Computed values

With r2SCAN, we obtain for K substituting for La (next to 1 Bi, 3 Sb and 2 Te) in Bi1 La6 Sb3 Te2 (space group P-1) (1/18 substitution) a lattice parameter a of 4.653 angstrom, a lattice parameter b of 9.309 angstrom, a unit-cell edge length c of 10.41 angstrom, a mean distance between the dopant and its 6 nearest neighbours of 3.388 angstrom and a relative change in volume per atom of 1.105 %.
With r2SCAN, we obtain for Y3PtCu3 (space group Imm2) an electronic density of states N(EF) with SO coupling of 0.74 per eV per atom and a cohesive energy Ec including the spin-orbit interaction of 4.65 eV/atom.
With r2SCAN with HSE06's shift, we obtain for amorphous Ge38Ga30Te32 (remark: a learned potential made the glass) a refractive index n at λ = 1550 nm of 4.290.
With Boltzmann equation in r2SCAN, we obtain for Sc1 Te2 Tl1 (space group R-3m) (temperature: 300) a lattice thermal conductivity (κxx + κyy + κzz)/3 at 300 K in r2SCAN of 1.09 W/(m·K), a minimum principal component of κph(300 K) from the BTE at the r²SCAN level of 0.90 W/(m·K), a max-to-min anisotropy ratio of the phonon thermal conductivity at 300 K from r²SCAN BTE calculations of 1.32, a mean fractional phonon linewidth at T = 300 K from r²SCAN Boltzmann transport calculations of 4.27 % and a proportion of κL due to wave-like phonon tunnelling at 300 K (Boltzmann equation, r2SCAN) of 7.53 %.